At the r²SCAN level, Dy6Ni17Si6 [Fm-3m] shows a cell volume V of 1592 Å³ and a number of atoms in the cell of 116.